First-principles data

CaFe2AsP (I4mm)
functional: r²SCAN
EFG tensor eigenvalue Vzz for Ca: 0.55 ×10²¹ V/m²
Ca quadrupolar asymmetry parameter ηQ: 1
Ca NQCC (absolute value): 0.539 MHz
highest ν_NQR(Ca): 0.103 MHz
EFG tensor eigenvalue Vzz for Fe: 2.98 ×10²¹ V/m²
Fe quadrupolar asymmetry parameter ηQ: 0.77

La2YRh4Sn3 (P-4m2)
functional: r²SCAN
ħω_p (intraband, unscreened): 3.08 eV
minimum Drude plasma frequency over polarization directions: 2.34 eV
energy of the lowest plasmon mode: 13.26 eV
fraction of incident sunlight absorbed by an opaque specimen: 48 %
visible light transmission (VLT) through a 10 nm film: 25 %
spectral extent of optical hyperbolicity: 0.00 eV

cubic CsHgF3(100) deposited on tetragonal MgF2(100)
functional: r2SCAN+rVV10 with HSE06 band edges
valence band offset Ev(film) − Ev(substrate): 1.45 eV
conduction band offset Ec(film) − Ec(substrate): -5.85 eV

MgIr2Ge (P4/mmm)
functional: r²SCAN
stiffness matrix element C11: 335 GPa
stiffness matrix element C12: 128 GPa
stiffness matrix element C13: 188 GPa
stiffness matrix element C33: 228 GPa
stiffness matrix element C44: 94.5 GPa
stiffness matrix element C66: 123 GPa

Mg2ZrRh3 (P-3m1)
functional: r²SCAN
average Bader volume of Mg: 5.2 Å³
average Bader volume of Zr: 12.8 Å³
average Bader volume of Rh: 23.6 Å³

La4Cr4SeS (C2/m)
functional: r²SCAN
remark: not the ground state; doubtful
average distance from the Cr site to its 3 nearest neighbors: 2.271 Å

La2Zn3 (Cmcm)
functional: r²SCAN
average net Bader charge per La atom: 1.16 e
average net Bader charge per Zn atom: -0.78 e

Cu2SiO4 (I-42d)
functional: MS-B86bl
calculated electronic band gap: 0.00 eV

C3H8INO2 (P21/c)
functional: r2SCAN+rVV10 shifted to the HSE06 gap
n (E ∥ b, λ = 589 nm): 1.67
refractive index at 589 nm for light polarized at 36° to a: 1.68
n(589 nm) at 18° from c: 1.69

In2Ti5N3 (R-3m), neutral N vacancy
functional: r²SCAN
total magnetic moment change ΔM upon vacancy formation: 0.00 μB

LaTeF (P63/mmc)
functional: HSE06 + spin-orbit coupling
undoped electrical conductivity over relaxation time along the a axis at 900 K: 0.00074 ×10¹⁸ per Ω m s
undoped electrical conductivity over relaxation time along the c axis at 900 K: 0.00074 ×10¹⁸ per Ω m s

arsenopyrite-type IrN2, uniaxial strain ε = -1.5% along [100]
functional: GGA-PBEsol
E_strain: 4.866 meV atom⁻¹
σ (uniaxial, tension positive): -11.52 GPa

NbIr8 (I4/mmm)
functional: r²SCAN
real permittivity ε′ at 633 nm: -7.1
imaginary part of the dielectric function at 633 nm: 37

NiIr (P-6m2)
functional: r²SCAN
(ρλ)_max (worst transport axis): 8.78 ×10⁻¹⁶ Ω m²
current spin polarization: 12 %

LiMn(CO3)(SO4) (P21)
functional: r2SCAN+U
E_hull: 63 meV atom⁻¹
theoretical density: 2.54 g/cc

MgNiAl4O8 (R3m)
functional: r2SCAN+U
Pugh ratio (K/G): 1.91
longitudinal sound velocity vL: 9.36 km s⁻¹
vt: 5.20 km s⁻¹
vm: 5.79 km s⁻¹
Debye temperature: 817 K
minimum phonon thermal conductivity: 2.5 W/(m K)